First-principles data

Crystal	Symmetry	Theory	Result
monoclinic Mg2CdTeSe2	P2_1, monoclinic	WC	cell volume (12 atoms) 353.0 Å³
K3Na3Ni4O8	P1	r²SCAN+U	cell volume 270.9 Å³; number of formula units Z 1
trigonal La2AsI2	P-3m1, trigonal	r²SCAN+D4	cell volume 184.8 Å³; number of atoms in the cell 5
orthorhombic Pd3Ag3Sn2	Pmm2, orthorhombic	PET-OMat-S (machine-learned potential)	cell volume (Z = 1) 141.6 Å³; volume per atom 17.70 Å³